DFT results

formula	space group	system	theory	wire-grid PER at 334 nm [dB]	wire-grid transmittance T at λ = 334 nm [%]
tetragonal Rh<sub>2</sub>WO<sub>6</sub>	P4<sub>2</sub>/mnm	gap: HSE06, wavelength: 334, period: 90, width: 27, height: 137	Meep, on r²SCAN+U with the gap of HSE06	25.8	66